Calculated properties

At the revPBE+D3 level, scheelite-type SrWO4 (remark: the highest polar mode's) shows a long-wavelength transverse optical (TO) phonon frequency of 787 cm^-1.
According to r²SCAN+D4, rock-salt RbI (Fm-3m) has a long-wavelength transverse optical (TO) phonon frequency of 77.6 cm^-1. Experiment gives RbI (Fm-3m) a zone-centre TO phonon of 75 cm⁻¹ (infrared reflectivity oscillator fit).
According to BEEF-vdW, 3C-SiC (F-43m) has a long-wavelength transverse optical (TO) phonon frequency of 779 cm^-1. As measured, it has a zone-centre TO phonon of 796 cm⁻¹ (3C, bulk value).
At the B3LYP level, sulvanite Cu3VS4 (remark: the highest polar mode's) shows a long-wavelength transverse optical (TO) phonon frequency of 445 cm^-1.